First-principles data

KAu2 in Fd-3m by DFT-r2SCAN → cell volume 538.6 Å³, number of atoms in the cell 24, volume per atom 22.44 Å³
NaLi2Ba3SbBi2 in Amm2 by DFT-HSE06 → unit cell volume 615.9 Å³, number of formula units Z 2
Cu2HgSiSe4 in I-42m by DFT (LDA) → cell volume 343.4 Å³, number of formula units Z 2
Sc2RuBiO6 in R3 by MACE-MPA-0 (machine-learned potential) → cell volume V (hexagonal axes) 385.6 Å³, number of formula units Z 3
Ca2Mn(PO4)2·2H2O in P-1 by r2SCAN+U → volume of the conventional unit cell 192.7 Å³, number of atoms in the cell 19, volume per atom 10.14 Å³
LaTi3 in Cmmm by DFT-PBEsol → cell volume V 154.2 Å³, number of formula units Z 2
FeGa2Al6 in P-62m by DFT-HSE06 → unit cell volume 141.1 Å³, number of atoms in the cell 9
Co3Zn2Sn in P-3m1 by DFT-PBEsol → cell volume (6 atoms) 74.39 Å³